Simulation summary

Task: estimate the PBEsol+DMFT at 600 K result for tetragonal La3Ta2N6 (I4/mmm).
Answer: magnetic-ion contribution to the states at the poorer edge of the DMFT gap (0 if there is no gap or a wide band sets it) 0.00 %

Task: estimate the PBEsol+DMFT at 600 K with a fixed double counting result for monoclinic SrSm3Mn4O12 (Pm) (double counting: fixed, bands: pbesol, kelvin: 600) (remark: 4f levels left out).
Answer: magnetic-ion contribution to the states at the poorer edge of the DMFT gap (0 if there is no gap or a wide band sets it) 0.00 %

Q: What does r2SCAN+DMFT at 600 K with a fixed double counting give for VCr3Al2 (P4mm) (double counting: fixed, bands: r2scan, kelvin: 600)?
A: The magnetic-ion contribution to the states at the poorer edge of the DMFT gap (0 if there is no gap or a wide band sets it) is 0.00 %.

Task: estimate the r2SCAN+DMFT at 600 K with a fixed double counting result for hexagonal CrAl4C4 (P63/mmc) (double counting: fixed, bands: r2scan, kelvin: 600).
Answer: magnetic-ion contribution to the states at the poorer edge of the DMFT gap (0 if there is no gap or a wide band sets it) 0.00 %

Task: estimate the PBEsol+DMFT at 600 K with a fixed double counting result for tetragonal Fe7Zn (P4/mmm) (double counting: fixed, bands: pbesol, kelvin: 600).
Answer: magnetic-ion contribution to the states at the poorer edge of the DMFT gap (0 if there is no gap or a wide band sets it) 0.00 % and average long-lived magnetic moment of the Fe atoms from DMFT 1.79 Bohr magnetons

Task: estimate the r2SCAN+DMFT at 600 K with a fixed double counting result for tetragonal Co4Ni4Pd (I4/mmm) (double counting: fixed, bands: r2scan, kelvin: 600).
Answer: magnetic-ion contribution to the states at the poorer edge of the DMFT gap (0 if there is no gap or a wide band sets it) 0.00 %

Task: estimate the PBEsol+DMFT at 600 K with J = 0.35 eV and a fixed double counting result for tetragonal Cr3GeN (P-421m) (j: 0.35, double counting: fixed, kelvin: 600).
Answer: magnetic-ion contribution to the states at the poorer edge of the DMFT gap (0 if there is no gap or a wide band sets it) 0.00 %

Task: estimate the r2SCAN+DMFT at 600 K with a fixed double counting result for rhombohedral TaWFe6 (R-3m) (double counting: fixed, bands: r2scan, kelvin: 600).
Answer: magnetic-ion contribution to the states at the poorer edge of the DMFT gap (0 if there is no gap or a wide band sets it) 0.00 %

Task: estimate the PBEsol+DMFT at 600 K result for β-manganese tetraborate (double counting: following, bands: pbesol, kelvin: 600).
Answer: magnetic-ion contribution to the states at the poorer edge of the DMFT gap (0 if there is no gap or a wide band sets it) 67 %

Task: estimate the r2SCAN+DMFT at 600 K with a fixed double counting result for α-tantalum hemicarbide (double counting: fixed, bands: r2scan, kelvin: 600).
Answer: magnetic-ion contribution to the states at the poorer edge of the DMFT gap (0 if there is no gap or a wide band sets it) 0.00 %

Q: What does PBEsol+DMFT at 600 K with a fixed double counting give for tetragonal Li5Fe4Co2As6 (P4mm)?
A: The magnetic-ion contribution to the states at the poorer edge of the DMFT gap (0 if there is no gap or a wide band sets it) is 0.00 %.

Task: estimate the PBEsol+DMFT at 600 K with J = 0.38 eV and a fixed double counting result for tetragonal Mn4Co3 (I4/mmm) (j: 0.38, double counting: fixed, bands: pbesol, kelvin: 600).
Answer: magnetic-ion contribution to the states at the poorer edge of the DMFT gap (0 if there is no gap or a wide band sets it) 0.00 %

Q: What does PBEsol+DMFT at 600 K with a fixed double counting give for Zr2MnFe3 (R-3m)?
A: The magnetic-ion contribution to the states at the poorer edge of the DMFT gap (0 if there is no gap or a wide band sets it) is 0.00 % and the average long-lived magnetic moment of the Mn atoms from DMFT is 1.77 Bohr magnetons.

Task: estimate the r2SCAN+DMFT at 600 K with a fixed double counting result for orthorhombic Th4FeCoC4H2 (Pmmm) (double counting: fixed, bands: r2scan, kelvin: 600).
Answer: magnetic-ion contribution to the states at the poorer edge of the DMFT gap (0 if there is no gap or a wide band sets it) 0.00 %

Task: estimate the r2SCAN+DMFT at 600 K with a fixed double counting result for TiFeGe (P-62m).
Answer: magnetic-ion contribution to the states at the poorer edge of the DMFT gap (0 if there is no gap or a wide band sets it) 0.00 % and average long-lived magnetic moment of the Fe atoms from DMFT 0.92 Bohr magnetons

Task: estimate the r2SCAN+DMFT at 600 K result for rhombohedral Ni3MoO6 (R3) (double counting: following, bands: r2scan, kelvin: 600).
Answer: magnetic-ion contribution to the states at the poorer edge of the DMFT gap (0 if there is no gap or a wide band sets it) 5 %

Q: What does PBEsol+DMFT at 600 K give for orthorhombic V3AsN (Cmcm)?
A: The magnetic-ion contribution to the states at the poorer edge of the DMFT gap (0 if there is no gap or a wide band sets it) is 0.00 %.

Task: estimate the PBEsol+DMFT at 600 K with a fixed double counting result for tetragonal Fe3Si4B (I4/mcm) (double counting: fixed, bands: pbesol, kelvin: 600).
Answer: magnetic-ion contribution to the states at the poorer edge of the DMFT gap (0 if there is no gap or a wide band sets it) 0.00 %

Q: What does PBEsol+DMFT at 600 K with a fixed double counting give for hexagonal TaFeB (P-62m) (double counting: fixed, bands: pbesol, kelvin: 600)?
A: The magnetic-ion contribution to the states at the poorer edge of the DMFT gap (0 if there is no gap or a wide band sets it) is 0.00 %.

Q: What does PBEsol+DMFT at 600 K give for monoclinic TiVN2 (C2/c) (double counting: following, kelvin: 600)?
A: The magnetic-ion contribution to the states at the poorer edge of the DMFT gap (0 if there is no gap or a wide band sets it) is 0.00 %.

Q: What does PBEsol+DMFT at 600 K with a fixed double counting give for orthorhombic Ti4Mn6AlGe (Amm2)?
A: The magnetic-ion contribution to the states at the poorer edge of the DMFT gap (0 if there is no gap or a wide band sets it) is 0.00 %.

Q: What does r2SCAN+DMFT at 600 K with a fixed double counting give for tetragonal Sr2TiVN4 (P4/nmm) (double counting: fixed, bands: r2scan, kelvin: 600)?
A: The magnetic-ion contribution to the states at the poorer edge of the DMFT gap (0 if there is no gap or a wide band sets it) is 0.00 %.

Q: What does r2SCAN+DMFT at 600 K with U = 7.5 eV and a fixed double counting give for trigonal Li4NiCuN2 (P-3m1) (u: 7.5, double counting: fixed, bands: r2scan, kelvin: 600)?
A: The magnetic-ion contribution to the states at the poorer edge of the DMFT gap (0 if there is no gap or a wide band sets it) is 0.00 %.